First-principles data

cubic Laves phase YCo2 (Fd-3m) by optPBE-vdW (remark: doubtful: the cell isn't fully relaxed) => cell volume 360.5 Å³, number of atoms in the cell 24, volume per atom 15.02 Å³
CuAlNCl (R3m, rhombohedral) by GGA-PBEsol => cell volume (hexagonal axes, 12 atoms) 187.0 Å³, volume per atom 15.59 Å³